Calculated properties

Within PBE, a neutral Sb vacancy in InAlPSb (R3m) (28-atom cell, from the pure elements) is found to have a formation energy E$_f$ of -0.1 eV.
Within optB88-vdW, a neutral Li interstitial defect in beta-Si$_3$N$_4$ (28-atom cell, Si-rich) (remark: doubtful: it includes the strain energy of another functional's geometry) is found to have a formation energy E$_f$ of 2.3 eV.